Simulation summary

Crystal, Symmetry, Theory, Volumetric mass density [g/cc], Mean NN distance [Å], Length of lattice vector a [Å], Mean distance d_avg of the 8 nearest atoms from the Ru site [Å]
GaGeRu, F-43m, r2SCAN, 8.078, 2.533, 5.849, 2.533